Simulation summary

Re6OsB3 [#186]; r2SCAN meta-GGA; unit cell volume (Z = 2): 237.4 Å³; volume per atom: 11.87 Å³
Cs2Ir5O10 [#12]; r2SCAN meta-GGA; unit cell volume: 1185 Å³; number of atoms in the cell: 68
EuMg2Si2 [I4/mmm]; r2SCAN meta-GGA; unit cell volume: 214.9 Å³; number of atoms in the cell: 10; volume per atom: 21.49 Å³
CuZnAlCrSe4 [#5]; r2SCAN+rVV10; unit cell volume: 356.0 Å³; number of atoms in the cell: 16
Sr4Pt5Cd [#12]; DFT (PBEsol); unit cell volume: 464.2 Å³; number of atoms in the cell: 20
GeTe4 [I-42d]; r2SCAN+rVV10; unit cell volume (20 atoms): 699.8 Å³; volume per atom: 34.99 Å³
YAgIn [#189]; r2SCAN meta-GGA; unit cell volume: 208.3 Å³; number of formula units Z: 3
CdN2 [#33]; DFT (PBEsol); unit cell volume: 142.8 Å³; number of formula units Z: 4
Ba5Mn2Sn2Te3 [#139]; r2SCAN meta-GGA; unit cell volume: 916.6 Å³; number of formula units Z: 2
CdAlBiTe [#160]; r2SCAN meta-GGA; unit cell volume (hexagonal axes): 402.7 Å³; number of formula units Z: 3
Ba2Mg2SeS3 [#25]; r2SCAN+D3(BJ); unit cell volume: 206.4 Å³; number of atoms in the cell: 8
Fe5Ni2 [C2/m]; DFT (PBE); unit cell volume (Z = 2): 161.4 Å³
KNaH4N2 [#6]; PET-OMat-S (machine-learned potential); unit cell volume: 101.2 Å³; number of formula units Z: 1
LaZn2AlSi [#44]; r2SCAN meta-GGA; unit cell volume (10 atoms): 190.5 Å³
Z phase (TaCrN); r2SCAN meta-GGA; unit cell volume: 66.14 Å³; number of atoms in the cell: 6
MoAl4 [I4/m]; PET-OMat-S (machine-learned potential); unit cell volume (10 atoms): 153.6 Å³; volume per atom: 15.36 Å³
Au3Al [#71]; r2SCAN meta-GGA; unit cell volume: 134.9 Å³; number of formula units Z: 2
Ag2CdGeSSe3 [#8]; HSE06 hybrid DFT; unit cell volume: 411.9 Å³; number of atoms in the cell: 16
Nb3Se [#223]; DFT-LDA; unit cell volume: 129.6 Å³; number of atoms in the cell: 8
BiSb3Te6 [Pm]; PBE+D3(BJ); unit cell volume (10 atoms): 318.7 Å³
B2NSb [#156]; DFT (PBEsol); unit cell volume: 47.04 Å³; number of atoms in the cell: 4
CaMg2Ag [#62]; r2SCAN meta-GGA; unit cell volume: 392.8 Å³; number of atoms in the cell: 16
Ni2Mo3O8 [#186]; revPBE+D3 (remark: D3 may have made this false); unit cell volume (26 atoms): 288.3 Å³
Ti2GaN [R-3m]; TM; unit cell volume (hexagonal axes, 12 atoms): 154.3 Å³
Pd3Al4Ge [R-3m]; r2SCAN meta-GGA; unit cell volume (hexagonal axes): 397.9 Å³; number of atoms in the cell: 24
Na3Li3MnI8 [#166]; r2SCAN+U+rVV10; unit cell volume (hexagonal axes, 45 atoms): 1392 Å³
Nb2WTaO8 [#47]; PET-OMat-S (machine-learned potential) (remark: doubtful: it relaxed to a cell whose proportions differ from the given one's by over 8%); unit cell volume: 148.8 Å³; number of atoms in the cell: 12
Zr2Zn [#12]; PET-OMat-S (machine-learned potential); unit cell volume: 123.1 Å³; number of formula units Z: 2
CdSnSbAs [#9]; r2SCAN+rVV10; unit cell volume (Z = 4): 496.6 Å³
RbTl2Cr3O12 [#12]; r2SCAN+rVV10; unit cell volume: 1166 Å³; number of atoms in the cell: 72
YSc3Al2N6 [#6]; r2SCAN meta-GGA; unit cell volume: 139.7 Å³; number of atoms in the cell: 12
BaSrHgP2 [#36]; PET-OMat-S (machine-learned potential); unit cell volume (20 atoms): 583.0 Å³